Calculated properties

## Zn3GaRhO6 in R3m, for T = 300 K
r2SCAN results
median phonon group velocity (heat-carrying modes, minimum-κ direction): 2.5 km/s
median lifetime of phonons carrying heat along the worst-conducting direction: 48 ps

## SrHg2 in P6/mmm
r2SCAN results
volume-normalized absorption cross section of a small nanosphere in water (400–700 nm): 30 μm²/μm³
volume-normalized absorption cross section of a small nanosphere in water (700–1350 nm): 6.0 μm²/μm³

## Hf3O3N2 in Cmcm, Nb on Hf's site, site 8f at 0 0.14 0.56
HSE06 results
remark: further charges may be stable
(0/+1) charge transition level above the VBM: 3.01 eV
(0/+1) charge transition level below the CBM: 1.57 eV
(-1/0) charge transition level above the VBM: 3.57 eV
(-1/0) charge transition level below the CBM: 1.01 eV
(-3/-1) charge transition level above the VBM: 4.31 eV
(-3/-1) charge transition level below the CBM: 0.26 eV

## K2VBr4F2 in I4/mmm
r²SCAN+U+rVV10 results
enthalpy of formation: -2.0 eV/atom

## La2NiPt3Sb4 in P-4m2
r2SCAN results
magnitude of the Ni quadrupole coupling constant: 2.67 MHz
highest nuclear quadrupole resonance frequency of nickel: 1.34 MHz

## Al2SbAs in P-4m2
r²SCAN+rVV10 and r²SCAN results
remark: signs depend on the cell's orientation
piezo coefficient d15: -1.8 pC/N
piezo coefficient d31: -0.9 pC/N

## Ca2Zn3Ga4Al in P-4m2
r2SCAN results
Ca 3d contribution to N(EF) in states per eV per Ca atom: 0.28
Zn 3d contribution to N(EF) in states per eV per Zn atom: 0.013
Ga 4s contribution to N(EF) in states per eV per Ga atom: 0.038
Ga 4p contribution to N(EF) in states per eV per Ga atom: 0.41
Al 3p contribution to N(EF) in states per eV per Al atom: 0.13

## scheelite LuVO4, (112) slab, top layer O, then 2 O
r2SCAN results
surface energy: 1.1 J/m2

## BaAlSi in P-6m2
r2SCAN results
shortest Al–Si bond length: 2.49 Å
shortest Ba–Al bond length: 3.60 Å

## ZnAl2O4 spinel
r2SCAN results
Frohlich constant for electrons: 1.45
electron-polaron binding energy Eb: 138 meV
electron polaron mass: 0.49 m0
hole–LO-phonon Fröhlich coupling αh: 3.55
polaron binding energy Ep (holes): 348 meV
polaron effective mass mp* (holes): 5.4 m0

## Co3O4 in Fd-3m
rev-vdW-DF2 results
remark: in its own antiferromagnetic order
magnetic moment per atom: 0.0 μB per atom

## La2PdPt in R-3m
r2SCAN results
main component Vzz of the EFG tensor at La: 0.06 ×10²¹ V/m²
(Vxx − Vyy)/Vzz at the La site: 0.00
magnitude of the La quadrupole coupling constant: 0.323 MHz
highest nuclear quadrupole resonance frequency of lanthanum: 0.069 MHz
main component Vzz of the EFG tensor at Pd: -0.66 ×10²¹ V/m²
(Vxx − Vyy)/Vzz at the Pd site: 0.00

## Cs3RbV2Br9 in C2/m
r²SCAN+U+rVV10 results
electron effective mass at 15° from [101]: 22 m0

## La3Mg2Au2Si4 in Immm
r2SCAN results
unscreened intraband plasma energy: 2.51 eV
smallest eigenvalue of the unscreened plasma frequency tensor: 2.07 eV
lowest bulk plasmon energy: 13.50 eV
opaque-surface solar absorptance α_sol: 50 %
luminous transmittance of a 10 nm thick film: 22 %
width of the hyperbolic region: 0.00 eV

## CsNaCdSe2 in I-4m2
HSE06 results
calculated direct band gap: 2.241 eV

## MoTeS on PtSSe
r²SCAN+rVV10 with HSE06 band edges results
remark: this method failed a lab check: barrier for holes
VBM of the bottom layer relative to the top layer: 0.125 eV